Simulation summary

| formula | symmetry | theory | result |
|---|---|---|---|
| RbNaBe2P2 | P4mm | r2SCAN+D4 | unit cell volume 117.8 Å³; number of formula units Z 1; volume per atom 19.64 Å³ |
| Ti<sub>3</sub>C<sub>2</sub>N | No. 71 | OFR2 | volume of the conventional unit cell (12 atoms) 118.1 Å³ |
| Sc<sub>8</sub>Te<sub>11</sub>Se | No. 5 | DFT-HSE06 | volume of the unit cell 1184 Å³; number of formula units Z 2 |
| vacancy-ordered double perovskite SnRb<sub>2</sub>Br<sub>6</sub> | - | DFT-r2SCAN | unit cell volume (36 atoms) 1242 Å³; volume per atom 34.49 Å³ |
| Ir<sub>2</sub>VNb | No. 123 | PET-OMAD-S (machine-learned potential) | unit-cell volume 58.18 Å³; number of formula units Z 1 |
| V<sub>3</sub>MnLi<sub>2</sub>O<sub>8</sub> | No. 186 | MACE-MPA-0 (machine-learned potential) | unit-cell volume (Z = 2) 305.3 Å³ |
| ordered Sn<sub>0.5</sub>Si<sub>0.5</sub>C | No. 160 | PET-OMAD-S (machine-learned potential) | unit cell volume (hexagonal axes, 12 atoms) 156.7 Å³; volume per atom 13.06 Å³ |
| C<sub>6</sub>HF<sub>5</sub>O | No. 9 | r2SCAN+D3(BJ)-ATM | unit cell volume 1736 Å³; number of formula units Z 12; volume per atom 11.13 Å³ |
| K$_3$TiMn$_2$Sb$_3$Te | Cm | r2SCAN+rVV10 | conventional cell volume (Z = 2) 691.0 Å³; volume per atom 34.55 Å³ |
| SrB<sub>2</sub>C<sub>2</sub> | No. 127 | DFT-r2SCAN | cell volume V (Z = 2) 119.1 Å³ |
| LiPt<sub>5</sub> | No. 12 | MACE-MPA-0 (machine-learned potential) | unit cell volume 180.6 Å³; number of atoms in the cell 12 |
| VKrF<sub>4</sub> | No. 127 | r2SCAN+rVV10 | unit-cell volume (12 atoms) 208.1 Å³; volume per atom 17.34 Å³ |
| SrPd4In | F-43m | DFT-r2SCAN | unit cell volume 451.9 Å³; number of atoms in the cell 24; volume per atom 18.83 Å³ |
| Mg<sub>3</sub>YN<sub>3</sub> | No. 148 | DFT-r2SCAN | unit-cell volume (hexagonal axes) 561.1 Å³; number of formula units Z 6 |
| L10 PtNi | No. 123 | DFT-HSE06 | cell volume (2 atoms) 27.18 Å³ |
| SnCdO<sub>3</sub> | No. 155 | DFT-PBE | cell volume V (hexagonal axes, Z = 6) 408.7 Å³ |
| PdCa | No. 221 | BEEF-vdW | cell volume 45.52 Å³; number of formula units Z 1 |
| Zn<sub>3</sub>BaO<sub>4</sub> | No. 152 | DFT-r2SCAN | conventional cell volume (24 atoms) 333.1 Å³ |
| Sn<sub>2</sub>ScKO<sub>6</sub> | No. 25 | DFT-r2SCAN | volume of the conventional unit cell (10 atoms) 136.0 Å³ |
| Cd<sub>3</sub>Fe<sub>4</sub>Ge | No. 123 | DFT-PBEsol | unit cell volume 114.2 Å³; number of formula units Z 1 |
| AgAu<sub>4</sub>La | No. 216 | DFT-HSE06 | unit cell volume (Z = 4) 493.8 Å³ |
| Au | Fm-3m | DFT-r2SCAN | volume of the conventional unit cell (4 atoms) 71.24 Å³ |
| Ni3Sn-type Al<sub>3</sub>La | - | DFT-r2SCAN | unit-cell volume (8 atoms) 179.3 Å³; volume per atom 22.41 Å³ |
| YGa<sub>4</sub>InN<sub>6</sub> | No. 156 | PET-OMat-S (machine-learned potential) | unit-cell volume (Z = 1) 162.4 Å³; volume per atom 13.53 Å³ |
| YZrIn6 | P4/mmm | DFT-r2SCAN | volume of the unit cell (Z = 1) 187.4 Å³; volume per atom 23.43 Å³ |
| Ba<sub>2</sub>SeCl<sub>3</sub> | No. 139 | DFT-r2SCAN | cell volume V 792.0 Å³; number of formula units Z 4; volume per atom 33.00 Å³ |
| ordered Ga<sub>0.25</sub>Sc<sub>0.25</sub>Al<sub>0.5</sub>N | No. 119 | PET-OMAD-S (machine-learned potential) | cell volume (16 atoms) 150.2 Å³ |
| Al<sub>5</sub>Ga<sub>2</sub>N<sub>7</sub> | No. 160 | DFT-PBEsol | conventional cell volume (hexagonal axes, 42 atoms) 451.1 Å³ |
| PtRh<sub>2</sub>Co | No. 119 | DFT-r2SCAN | volume of the conventional unit cell 109.1 Å³; number of formula units Z 2; volume per atom 13.64 Å³ |
| Cs3NaGe4 | Pnma | DFT-HSE06 | conventional cell volume 1238 Å³; number of formula units Z 4 |
| Ce2Ni21B6 | Fm-3m | DFT-r2SCAN | unit cell volume (Z = 4) 1190 Å³ |
| AlCu<sub>2</sub>Ca | No. 194 | DFT-r2SCAN | volume of the conventional unit cell (Z = 2) 153.7 Å³; volume per atom 19.21 Å³ |